DFT results

We ran r²SCAN+rVV10 on rhombohedral Bi (01-12) on top of monoclinic SrSiO3 (10-1) and found that its minimum interfacial distance is 2.40 angstrom and its interfacial dipole shift is 0.21 eV.

We ran r²SCAN on Mg5NbIr6 (space group Immm) and found that its electron occupation of the 4d subshell per niobium atom is 4.1, its normalized first moment of the occupied Nb 4d projected density of states about EF is -3.61 eV, its electron occupation of the 5d subshell per iridium atom is 8.4 and its normalized first moment of the occupied Ir 5d projected density of states about EF is -2.46 eV.

When CsLiMnTe2 (space group I-4m2) is calculated with PBEsol+DMFT (remark: not the ground state), the maximum long-time d-shell magnetic moment in the paramagnetic phase is 4.814 Bohr magnetons and the largest instantaneous d-shell magnetic moment is 4.833 Bohr magnetons.

We ran r²SCAN+rVV10 on La3CuN (space group P4/mbm) and found that its real part of the dielectric function at 633 nm is -4.9 and its imaginary relative permittivity (2nk) at 633 nm is 12.

We ran GGA-PBEsol on RuPt3 (space group P4/mmm) (remark: without LO-TO splitting) and found that its highest-frequency Γ mode without LO–TO splitting is 220 cm⁻¹.

We ran r²SCAN on Y3Mg2RuIr2Zn (space group Amm2) and found that its 450 nm reflectance is 58 %, its 550 nm reflectance is 59 %, its 633 nm reflectance is 58 % and its 650 nm reflectance is 58 %.

We ran HSE06 with spin–orbit coupling on negative charge carriers (e⁻) in BeSnAsP (space group Cc) and found that its Seebeck coefficient S at T = 900 K and doping concentration 1e+18 cm⁻³ is -627 uV/K, its Seebeck coefficient S at T = 900 K and doping concentration 1e+19 cm⁻³ is -430 uV/K, its Seebeck coefficient S at T = 900 K and doping concentration 1e+20 cm⁻³ is -244 uV/K and its Seebeck coefficient S at T = 900 K and doping concentration 1e+21 cm⁻³ is -126 uV/K.

We ran DD-RSH-CAM on substitutional selenium on the phosphorus site in Ca3Ge2P4 (space group P21/c) (site 4e at 0.0 0.56 0.75) and found that its donor level (+1/0) above Ev is 1.43 eV, its donor level (+1/0) below Ec is 0.04 eV, its acceptor level (0/-1) above Ev is 1.46 eV and its acceptor level (0/-1) below Ec is 0.01 eV.

When LaPdSn (space group P-62m) is calculated with r²SCAN, the net magnetization is 0.00 μB/atom.

When TbNi(SO4)(OH)3 (space group P212121) is calculated with r²SCAN+U, the 300 K effective density of valence-band states NV is 3.4e+20 cm^-3, the splitting between the top valence band and the next same-spin band is 0.00 eV and the splitting between the highest spin-up and highest spin-down valence states is 0.75 eV.

When the 121Sb Mössbauer spectrum of K3SbSe4 (space group R3c) is calculated with r²SCAN+rVV10, the antimony isomer shift referenced to InSb is 1.64 mm/s, the Mössbauer quadrupole coupling of antimony is 0.75 mm/s, the main component Vzz of the EFG tensor at Sb is -1.71 ×10²¹ V/m² and the asymmetry parameter of the electric field gradient at Sb is 0.00.

We ran HSE12s+SOC on Ca4Mg2Sb3As (space group Cm) and found that its calculated energy band gap is 1.30 eV.

When YHf4Zn5 (space group P4/mmm) is calculated with r²SCAN, the real part of the dielectric function at 633 nm is 3.5 and the imaginary relative permittivity (2nk) at 633 nm is 27.

When SrY6OsBr12 (space group R-3) is calculated with r²SCAN+rVV10, the net spin magnetisation including spin-orbit coupling is 1.86 μB per formula unit.

When the yttrium self-interstitial in YAgTe2 (space group P-421m) is calculated with HSE (remark: further charges may be stable), the triple donor level (+3/+2) above Ev is 0.90 eV, the triple donor level (+3/+2) below Ec is 0.54 eV, the double donor level (+2/+1) above Ev is 1.30 eV and the double donor level (+2/+1) below Ec is 0.15 eV.

When a neutral Zn vacancy in SrMg2Zn2In2 (space group R-3m) (49-atom cell) is calculated with HSE, the average DOS within approximately ±0.4 eV of the Fermi level is 0.272 states/eV per atom.

When zinc dichloride (space group I-42d) is calculated with G0W0 from r²SCAN (with r²SCAN's spin-orbit coupling added), the calculated lowest direct G₀W₀ quasiparticle gap including SOC is 6.86 eV and the lowest direct bandgap relative to the fundamental bandgap (one-shot GW with spin-orbit interaction) is 0.00 eV.

When TiPdAgAl (space group F-43m) is calculated with r²SCAN, the Bader volume averaged over Ti sites is 10.3 Å³, the Bader volume averaged over Pd sites is 22.4 Å³, the Bader volume averaged over Ag sites is 20.1 Å³ and the Bader volume averaged over Al sites is 9.8 Å³.

When the TaSe2/1L MoS2 contact is calculated with r²SCAN+rVV10 with HSE06 band edges (remark: this method failed a lab check: a barrier's change between two contacts, against spectra), the Schottky barrier Φn is 1.324 eV and the Schottky barrier Φp is 0.754 eV.

We ran HSE on L21 Cu2MnSn (spins up-up-down-down) (remark: doubtful) and found that its energy difference ΔE with respect to the FM-initialised solution is 110.5 meV per Mn atom.

When Ca2Rh3ZnGe4 (space group P-4m2) is calculated with r²SCAN, the mean atomic volume is 18.1 Å³ per atom.

We ran r²SCAN+U shifted to the HSE06 gap on Na2Li3FeO4 (space group Pnnm) and found that its photon energy at which the direct absorption coefficient reaches 1 μm⁻¹ is 4.54 eV, its calculated absorption onset energy minus bandgap is 0.22 eV, its photon energy at which the direct absorption coefficient reaches 10 μm⁻¹ is 5.26 eV, its α_direct at λ = 589 nm is 0.00 per μm and its photovoltaic efficiency limit of a 0.5 μm film from direct optical transitions is 0.0 %.

When La3Pt (space group Pnma) is calculated with r²SCAN, the spectral width of the hyperbolic regime is 0.00 eV and the average interband ε₂ between 800 and 2500 nm is 55.

We ran r²SCAN on Mn2FeCoP2 (space group Pmc21) and found that its net magnetization is 0.00 μB/atom.

When the (001) surface of RbV4O10 (space group C2/m) is calculated with PET-MAD, on structures that it relaxed and DFT didn't (remark: on (001), next to O and V), the H2 dissociation barrier starting from the gas-phase molecule, with energies and relaxed structures from a machine-learned interatomic potential is 1.75 eV, the transition-state energy ETS for dissociative adsorption of H2 (ML force field for both relaxation and energies) is 1.75 eV and the dissociative adsorption energy of H2 with fragments on neighboring sites, relaxed and evaluated with a machine-learned potential is 1.52 eV.

When La3RhIn3Pb2 (space group P-62m) is calculated with r²SCAN, the ħω_p is 2.53 eV, the RMS Fermi velocity is 3.91 ×10⁵ m/s, the product of electrical resistivity ρ and carrier mean free path λ is 30.9 ×10⁻¹⁶ Ω m², the plasma frequency along the direction where it is lowest is 2.23 eV, the Drude plasma energy (maximum over directions) is 3.05 eV and the ρλ along the most favorable axis is 19.2 ×10⁻¹⁶ Ω m².

We ran HSE06 with spin–orbit coupling on negative charge carriers (e⁻) in BaAg2ZrS4 (space group I222) and found that its Seebeck coefficient S at room temperature and doping concentration 1e+18 cm⁻³ is -510 uV/K, its Seebeck coefficient S at room temperature and doping concentration 1e+19 cm⁻³ is -314 uV/K, its Seebeck coefficient S at room temperature and doping concentration 1e+20 cm⁻³ is -138 uV/K and its Seebeck coefficient S at room temperature and doping concentration 1e+21 cm⁻³ is -46 uV/K.

When Nb3Mn8Ir (space group P3m1) is calculated with r²SCAN, the mean atoms-in-molecules (AIM) charge on Nb is 0.76 e, the mean atoms-in-molecules (AIM) charge on Mn is -0.10 e and the mean atoms-in-molecules (AIM) charge on Ir is -1.46 e.

We ran HSE on tantalum interstitial migration in polar orthorhombic hafnium dioxide (+2 charge state, unpaired electrons: 1) (remark: r2SCAN's barrier changed by +0.33 eV from the smaller supercell to the larger, so it may not be converged in the cell's size) and found that its energy barrier for migration along [0 0 1] is 2.50 eV.

When Sc5MgPt4 (space group P4/mmm) is calculated with r²SCAN, the ħω_p is 5.22 eV, the RMS Fermi velocity is 6.06 ×10⁵ m/s, the product of electrical resistivity ρ and carrier mean free path λ is 11.5 ×10⁻¹⁶ Ω m², the plasma frequency along the direction where it is lowest is 3.13 eV, the Drude plasma energy (maximum over directions) is 6.00 eV and the ρλ along the most favorable axis is 8.74 ×10⁻¹⁶ Ω m².

We ran LDA on In2SnPb (space group I-4m2) and found that its mean atomic volume is 26.3 Å³ per atom.

We ran r²SCAN-L on Pt5SSe8Te (space group P3m1) (remark: doubtful: it includes the strain energy of another functional's geometry) and found that its enthalpy of formation is -0.38 eV/atom.